Computed values

With r²SCAN, we obtain for Ag2Ga7 [P-31m] a permittivity at 633 nm (ε1) of -37 and a permittivity at 633 nm (ε2) of 29.

With HSE, we obtain for neutral Nb_{i} in NaBaNb2O6 [Cmmm] (30-atom cell, μi = μi(pure element)) (remark: doubtful: it includes the strain energy of another functional's geometry) a formation energy of 3.46 eV.

Calculations on MgZrO3 [R-3] (at 600 K) with r²SCAN yield a frequency below which heat is carried in 100 nm grains (50%) of 95 cm-1 and a frequency below which heat is carried in 100 nm grains (90%) of 307 cm-1.

Calculations on V2MoRh [P4/mmm] with GGA-PBEsol yield a lowest optical phonon at the zone centre (negative if imaginary) of 113.1 cm⁻¹.

Calculations on ZnInAl2As3Se [Pmm2] with HSE yield a calculated band gap of 1.72 eV.

With r²SCAN, we obtain for Mg7Sb [Fm-3m] an interband ε2 (3 eV) of 7.1 and an interband ε2 (5 eV) of 1.5.

Calculations on FrBS2 [R-3c] with r2SCAN+rVV10 yield a volume of 31.2 Å³ per atom.

Calculations on Ti2Ge5C7 [R3m] (+2.4% biaxial strain in the (0001) plane) with r²SCAN yield a volume of 12.8 Å³ per atom.